First-principles data

HSE06 run on BaIrO4 (space group P-1, no. 2) finished: calculated least direct gap = 1.80 eV, calculated band gap with spin-orbit coupling = 1.77 eV